Calculated properties

Task: estimate the r2SCAN meta-GGA result for LaCuO3 [R-3c].
Answer: unit cell volume (hexagonal axes) 344.4 Å³ and number of atoms in the cell 30

Q: What does r2SCAN meta-GGA give for CsRbCu2O2 [Immm]?
A: The volume of the conventional unit cell is 556.1 Å³ and the number of atoms in the cell is 24.

Task: estimate the PET-OMAD-S (machine-learned potential) result for MgTiO3 [C2/m].
Answer: unit cell volume (Z = 4) 228.6 Å³ and volume per atom 11.43 Å³

Task: estimate the r2SCAN meta-GGA result for Cd3SnZnSe5 [R3m].
Answer: conventional cell volume (hexagonal axes) 687.7 Å³ and number of formula units Z 3

Task: estimate the mBEEF result for CaAuAs [P4/nmm].
Answer: cell volume (6 atoms) 131.5 Å³ and volume per atom 21.92 Å³

Task: estimate the DFT (PBEsol) result for AgAl3 [Pmmm].
Answer: unit cell volume (4 atoms) 65.31 Å³ and volume per atom 16.33 Å³

Task: estimate the r2SCAN meta-GGA result for V4WMo3O22 [Cc].
Answer: unit cell volume 1571 Å³ and number of formula units Z 4

Task: estimate the DFT (PBEsol) result for InWO4 [Cmmm].
Answer: cell volume (12 atoms) 145.1 Å³

Q: What does r2SCAN meta-GGA give for BaAgAl6 [P4/mmm]?
A: The unit cell volume is 172.1 Å³, the number of formula units Z is 1 and the volume per atom is 21.51 Å³.

Task: estimate the HSE06+D3 result for InAs.
Answer: volume of the unit cell (8 atoms) 218.8 Å³ and volume per atom 27.35 Å³

Q: What does rev-vdW-DF2 give for Sn2O3 [R-3]?
A: The volume of the conventional unit cell (hexagonal axes) is 520.8 Å³ and the number of formula units Z is 6.

Q: What does r²SCAN+rVV10 give for NiSb2Te5 [P3]?
A: The cell volume V (48 atoms) is 1437 Å³ and the volume per atom is 29.94 Å³.

Task: estimate the r2SCAN meta-GGA result for MgAl2Si4C6 [P-3m1].
Answer: unit cell volume 139.0 Å³ and number of atoms in the cell 13

Q: What does DFT (PBEsol) give for PbGe3Se2Te2 [Cm]?
A: The unit cell volume is 412.4 Å³ and the number of atoms in the cell is 16.

Q: What does DFT (PBE) give for RbBeF3 [P2_12_12_1]?
A: The volume of the conventional unit cell is 350.0 Å³, the number of formula units Z is 4 and the volume per atom is 17.50 Å³.

Q: What does SevenNet-l3i5 (machine-learned potential) give for TiIrAl4 [Cmmm]?
A: The cell volume is 217.3 Å³ and the number of formula units Z is 2.

Q: What does DFT (PBEsol) give for ZrPd6Sb [P4/mmm]?
A: The unit-cell volume is 126.1 Å³ and the number of atoms in the cell is 8.

Task: estimate the MACE-MPA-0 (machine-learned potential) result for Ta2RuPdSn2 [I-42d].
Answer: conventional cell volume (24 atoms) 477.7 Å³ and volume per atom 19.90 Å³

Q: What does r2SCAN meta-GGA give for NaBaPt2As2 [P-3m1]?
A: The cell volume (6 atoms) is 142.3 Å³ and the volume per atom is 23.72 Å³.

Task: estimate the HSE06 hybrid DFT result for BaCu2As2 [P4/nmm].
Answer: volume of the unit cell (10 atoms) 200.0 Å³

Q: What does r²SCAN+U+rVV10 give for VRe2O9 [Cmc2_1]?
A: The unit cell volume is 714.7 Å³ and the number of atoms in the cell is 48.

Q: What does PBE+D3 give for La6ZnSnC2 [P4/mmm]?
A: The cell volume V is 279.1 Å³, the number of formula units Z is 1 and the volume per atom is 27.91 Å³.

Q: What does HSE06 hybrid DFT give for YAu2Si2 [I4/mmm]?
A: The volume of the unit cell (10 atoms) is 183.2 Å³.

Q: What does DFT (PBEsol) give for Cu2Al2S3Se [C2]?
A: The unit-cell volume is 303.0 Å³ and the number of atoms in the cell is 16.